First-principles data

DFT-r2SCAN predicts that Sc3ZrC2S2 (P3m1) has an absorptive part of the interband relative permittivity at 0.5 eV of 4.2, an absorptive part of the interband relative permittivity at 0.75 eV of 4.9, an absorptive part of the interband relative permittivity at 1 eV of 0.05, an absorptive part of the interband relative permittivity at 1.25 eV of 0.05, an absorptive part of the interband relative permittivity at 1.5 eV of 1.6 and an absorptive part of the interband relative permittivity at 2 eV of 7.7.
DFT-r2SCAN gives AuLaSi (P-6m2, #187) an absorptive part of the interband relative permittivity at 0.5 eV of 15, an absorptive part of the interband relative permittivity at 0.75 eV of 21, an absorptive part of the interband relative permittivity at 1 eV of 40, an absorptive part of the interband relative permittivity at 1.25 eV of 34, an absorptive part of the interband relative permittivity at 1.5 eV of 19 and an absorptive part of the interband relative permittivity at 2 eV of 8.8.
DFT-r2SCAN predicts that TaPd8Al2 (C2/m) has an absorptive part of the interband relative permittivity at 3 eV of 17 and an absorptive part of the interband relative permittivity at 5 eV of 6.2.
DFT-r2SCAN predicts that ThCr2Si2-type Co2PrSi2 has an absorptive part of the interband relative permittivity at 0.5 eV of 46, an absorptive part of the interband relative permittivity at 0.75 eV of 26, an absorptive part of the interband relative permittivity at 1 eV of 21, an absorptive part of the interband relative permittivity at 1.25 eV of 14, an absorptive part of the interband relative permittivity at 1.5 eV of 13 and an absorptive part of the interband relative permittivity at 2 eV of 12.
DFT-r2SCAN gives Zr6O2N (Pnnm, #58) an absorptive part of the interband relative permittivity at 0.5 eV of 32, an absorptive part of the interband relative permittivity at 0.75 eV of 26, an absorptive part of the interband relative permittivity at 1 eV of 25, an absorptive part of the interband relative permittivity at 1.25 eV of 23, an absorptive part of the interband relative permittivity at 1.5 eV of 19 and an absorptive part of the interband relative permittivity at 2 eV of 17.
DFT-r2SCAN gives Sr2In2Al (C2/m) an absorptive part of the interband relative permittivity at 3 eV of 12 and an absorptive part of the interband relative permittivity at 5 eV of 3.9.
DFT-r2SCAN predicts that Sn4GaIn4 (P2/m, #10) has an absorptive part of the interband relative permittivity at 0.5 eV of 167, an absorptive part of the interband relative permittivity at 0.75 eV of 83, an absorptive part of the interband relative permittivity at 1 eV of 52, an absorptive part of the interband relative permittivity at 1.25 eV of 44, an absorptive part of the interband relative permittivity at 1.5 eV of 37 and an absorptive part of the interband relative permittivity at 2 eV of 25.
DFT-r2SCAN predicts that AlTaMn2 (Fm-3m, #225) has an absorptive part of the interband relative permittivity at 0.5 eV of 23, an absorptive part of the interband relative permittivity at 0.75 eV of 48, an absorptive part of the interband relative permittivity at 1 eV of 48, an absorptive part of the interband relative permittivity at 1.25 eV of 28, an absorptive part of the interband relative permittivity at 1.5 eV of 20 and an absorptive part of the interband relative permittivity at 2 eV of 16.
DFT-r2SCAN gives BiSnAu6 (Pmm2, #25) an absorptive part of the interband relative permittivity at 0.5 eV of 113, an absorptive part of the interband relative permittivity at 0.75 eV of 71, an absorptive part of the interband relative permittivity at 1 eV of 46, an absorptive part of the interband relative permittivity at 1.25 eV of 39, an absorptive part of the interband relative permittivity at 1.5 eV of 33 and an absorptive part of the interband relative permittivity at 2 eV of 22.
DFT-r2SCAN predicts that TiSb (P2_13, #198) has an absorptive part of the interband relative permittivity at 0.5 eV of 30, an absorptive part of the interband relative permittivity at 0.75 eV of 24, an absorptive part of the interband relative permittivity at 1 eV of 25, an absorptive part of the interband relative permittivity at 1.25 eV of 25, an absorptive part of the interband relative permittivity at 1.5 eV of 23 and an absorptive part of the interband relative permittivity at 2 eV of 19.
DFT-r2SCAN predicts that Ga4Pt3RhLa2 (P-4m2, #115) has an absorptive part of the interband relative permittivity at 0.5 eV of 60, an absorptive part of the interband relative permittivity at 0.75 eV of 58, an absorptive part of the interband relative permittivity at 1 eV of 45, an absorptive part of the interband relative permittivity at 1.25 eV of 29, an absorptive part of the interband relative permittivity at 1.5 eV of 20 and an absorptive part of the interband relative permittivity at 2 eV of 14.
DFT-r2SCAN gives Ba2GaSn2 (Amm2) an absorptive part of the interband relative permittivity at 0.5 eV of 22, an absorptive part of the interband relative permittivity at 0.75 eV of 19, an absorptive part of the interband relative permittivity at 1 eV of 16, an absorptive part of the interband relative permittivity at 1.25 eV of 19, an absorptive part of the interband relative permittivity at 1.5 eV of 17 and an absorptive part of the interband relative permittivity at 2 eV of 9.1.
DFT-r2SCAN gives AlZn2Sc3 (Cmmm, #65) an absorptive part of the interband relative permittivity at 3 eV of 13 and an absorptive part of the interband relative permittivity at 5 eV of 6.8.
r2SCAN+rVV10 gives AuAsTe (P-1) an absorptive part of the interband relative permittivity at 0.5 eV of 19, an absorptive part of the interband relative permittivity at 0.75 eV of 13, an absorptive part of the interband relative permittivity at 1 eV of 17, an absorptive part of the interband relative permittivity at 1.25 eV of 22, an absorptive part of the interband relative permittivity at 1.5 eV of 18 and an absorptive part of the interband relative permittivity at 2 eV of 12.
DFT-r2SCAN predicts that Ga3Sr2 (Fdd2, #43) has an absorptive part of the interband relative permittivity at 3 eV of 10 and an absorptive part of the interband relative permittivity at 5 eV of 4.8.
DFT-r2SCAN predicts that Hf2Nb2Ru (I4/mmm) has an absorptive part of the interband relative permittivity at 3 eV of 18 and an absorptive part of the interband relative permittivity at 5 eV of 15.